vdW-DF3-opt2 gives Ta3C2 [P-3m1] a unit cell volume of 63.78 Å³ and a number of atoms in the cell of 5.

DFT (r2SCAN) gives B5O10TlZn [#14] a cell volume of 636.5 Å³ and a number of formula units Z of 4.

DFT (r2SCAN) predicts that B14Mo3Zr2 [#187] has a volume of the conventional unit cell of 171.2 Å³ and a number of atoms in the cell of 19.

DFT (r2SCAN) predicts that PaS8Ti4 [#166] has a volume of the conventional unit cell (hexagonal axes, 39 atoms) of 780.4 Å³.

MACE-MPA-0 (machine-learned potential) gives Cs4HfO4 [#12] a unit-cell volume (18 atoms) of 500.5 Å³.

r²SCAN+rVV10 gives HgPt2Te3 [#164] a unit-cell volume (Z = 2) of 295.7 Å³.

DFT-PBE gives Li3O4Ru [#13] a unit cell volume of 147.0 Å³, a number of atoms in the cell of 16 and a volume per atom of 9.190 Å³.

DFT (r2SCAN) predicts that double perovskite La2LiNbO6 has a volume of the unit cell of 258.0 Å³, a number of atoms in the cell of 20 and a volume per atom of 12.90 Å³.

DFT-PBEsol predicts that Al2AsGa2N3 [#8] has a cell volume V of 215.4 Å³ and a number of atoms in the cell of 16.

MACE-MPA-0 (machine-learned potential) predicts that Sc2InN3 [C2/m] has a unit-cell volume of 286.4 Å³ and a number of atoms in the cell of 24.

GFN1-xTB (tight binding) predicts that As5Ga4In [#119] has a unit-cell volume of 485.0 Å³, a number of atoms in the cell of 20 and a volume per atom of 24.25 Å³.

DFT (r2SCAN) gives Cr3Re4 [#139] a cell volume V of 186.3 Å³ and a number of formula units Z of 2.

DFT (r2SCAN) predicts that LiYCo2Al2 [Imm2] has a unit cell volume of 191.5 Å³ and a number of formula units Z of 2.

LDA+U predicts that SrTiF6 [R-3m] has a volume of the unit cell (hexagonal axes) of 293.4 Å³ and a number of formula units Z of 3.

r²SCAN+D3(BJ) predicts that sodium metatantalate [#148] has a volume of the conventional unit cell (hexagonal axes, 30 atoms) of 378.7 Å³ and a volume per atom of 12.62 Å³.

r²SCAN+SOC gives CaPtAs2O8 [C2/m] a unit cell volume of 311.9 Å³ and a number of formula units Z of 2.

DFT (r2SCAN) predicts that Ni4PtSi3Sr [#63] has a cell volume V (36 atoms) of 533.5 Å³.

DFT-PBE predicts that CsTaS3 [P63mc] has a unit cell volume (Z = 2) of 299.0 Å³ and a volume per atom of 29.90 Å³.

r²SCAN+rVV10 gives NiAs-type rhodium monotelluride a cell volume (4 atoms) of 78.96 Å³.

PBE+D3(BJ) predicts that BiSbTe3 [#11] has a unit-cell volume (10 atoms) of 326.7 Å³.

PET-OMAD-S (machine-learned potential) predicts that HgS2Zn [#160] has a volume of the conventional unit cell (hexagonal axes) of 265.1 Å³ and a number of atoms in the cell of 12.

DFT-PBEsol gives Hg2SSe [#26] a unit cell volume of 217.9 Å³ and a number of formula units Z of 2.

MACE-MPA-0 (machine-learned potential) predicts that B2Fe5Pd [#71] has a conventional cell volume of 172.1 Å³ and a number of atoms in the cell of 16.

DFT (r2SCAN) gives DyThNi4 [Pmmm] a cell volume V of 104.9 Å³, a number of atoms in the cell of 6 and a volume per atom of 17.48 Å³.